Computed values

- Cs2NaCu2Cl6 (C2/m): r²SCAN+rVV10 closest Cu–Cl contact distance 2.18 Å, closest Na–Cl contact distance 2.71 Å, closest Cs–Cl contact distance 3.50 Å
- Mo₃Pt (Pm3̄n, No. 223), same cell size and shape as Nb₃Pt: MS0 (remark: doubtful: the average over energy may be far from the value at the Fermi level itself, and can even change the other way) DOS near E_F (about ±0.2 eV) 1.192 states/eV per atom
- Ruddlesden-Popper K₃Zn₂F₇, (100) slab, terminated by K₃Zn₂F₇ over K₃Zn₂F₇, from the bulk band edges: HSE06 valence band maximum below the vacuum level 7.53 eV
- Sr₄As₂ClBr (P2/m, No. 10): r²SCAN+rVV10+SOC calculated lowest direct bandgap 1.532 eV
- V₅O₁₂ (C2, No. 5): HSE06 magnitude of the largest V magnetic moment within atomic spheres 0.77 Bohr magnetons
- Ba₃(BO₃)P (P6₃/mmc, No. 194), electron trapped by its own lattice distortion: r2SCAN (remark: no self-trapped carrier was found) polaron self-trapping energy 0.00 eV
- a-Ge₄₅Si₁₂Te₁₈Se₂₅: r²SCAN+rVV10 (remark: a learned potential made the glass) density (d) 4.762 g/cm^3, Young's modulus of elasticity 37.731 GPa, mean coordination number 3.137, bond length averaged over all bonds 2.500 Å, formation energy per atom (E_form) -0.029 eV atom⁻¹
- MnCrGeO₆ (P4₂nm, No. 102): r²SCAN+U elastic constant C11 331 GPa, elastic constant C12 220 GPa, elastic constant C13 169 GPa, elastic constant C33 517 GPa, elastic constant C44 124 GPa, elastic constant C66 252 GPa
- copper aluminum ditelluride (I4̄2d, No. 122): HSE06 calculated band-gap energy with spin-orbit effects included 2.12 eV [lab value: band gap 2.06 eV]
- In2GeS4 (Pnma), In on Ge's site, in the growth that favours it most: r²SCAN with HSE06 band edges formation energy in the +1 charge state with the Fermi level at the valence band maximum 0.12 eV, formation energy in the 0 charge state with the Fermi level at the valence band maximum 0.73 eV, formation energy in the -1 charge state with the Fermi level at the valence band maximum 1.69 eV
- inverse Heusler Fe₂CoGe, nickel dopant on a cobalt site, on 1 of 8 sublattice sites: r2SCAN lattice parameter a 5.690 Å, average nearest-neighbor distance at the 8-coordinate dopant site 2.482 Å, atomic volume change ΔΩ/Ω_0 0.060 %
- FePt₈Zn₂ (C2/m, No. 12): r2SCAN Fe 3d partial density of states at the Fermi level per eV per Fe atom 1.02, Pt 5d partial density of states at the Fermi level per eV per Pt atom 0.82, Zn 3d partial density of states at the Fermi level per eV per Zn atom 0.013
- Al₀.₅Ga₀.₅Sb/InAs heterojunction, coherently strained to (001)-oriented In₀.₀₆₂₅Ga₀.₉₃₇₅Sb: HSE06+SOC ΔE_c (InAs relative to Al₀.₅Ga₀.₅Sb) -1.291 eV, ΔE_v (Al₀.₅Ga₀.₅Sb relative to InAs) 0.325 eV, calculated bandgap of Al₀.₅Ga₀.₅Sb 1.189 eV, calculated bandgap of InAs 0.223 eV
- cubic MgPd(110) on a cubic ZnSe(110) substrate: r²SCAN+rVV10 (remark: this method failed a lab check: work of separation) work of separation 1.16 J/m2
- Ta2Ir (I4/mcm): MS-PBEl DOS near E_F (about ±0.2 eV) 0.858 states/eV per atom
- K₆CdF₈ (Fm3̄m, No. 225): evGW0 calculated band-gap energy 9.53 eV
- AgGa₄Al (C2/c, No. 15): r2SCAN V/N 17.8 A^3/atom
- BaCaMgP₂ (Cmc2₁, No. 36): r²SCAN+rVV10 bulk modulus B 49 GPa
- C8H8Cu2Mo4N4O13 (P-1): r²SCAN+rVV10 ΔE_hull 213 meV per atom, cohesive energy E_c 5.19 eV atom⁻¹, theoretical density 3.23 g/cm^3
- Tl2BiScS4 (P2/m): r²SCAN+rVV10 Sc NQCC (absolute value) 4.50 MHz, highest-frequency Sc NQR line 0.957 MHz
- LaSiTe₃ (P2₁/c, No. 14), (102̄) slab: r2SCAN surface energy σ 0.31 J/m2
- HfSe₂.₂₅S₀.₇₅ (P2₁/m, No. 11), randomly mixed alloy: r²SCAN+rVV10 average Hf–Se bond length 2.77 Å, average Hf–S bond length 2.70 Å, average first-neighbour Se–Se interatomic distance 2.36 Å, average Se–S bond length 2.23 Å, average first-neighbour S–S interatomic distance 2.09 Å
- Zn2GaPN4 (I-4), N on Zn's site, site 2a at 0 0 0: r²SCAN with HSE06 band edges (remark: further charges may be stable) donor level (0/+1) above E_v 1.53 eV, donor level (0/+1) below E_c 2.35 eV, acceptor level (−1/0) above E_v 2.67 eV, acceptor level (−1/0) below E_c 1.21 eV
- C₅H₅Cl₃Ti (P2₁/m, No. 11), under 0.5 GPa pressure: rVV10 calculated lowest direct bandgap 2.368 eV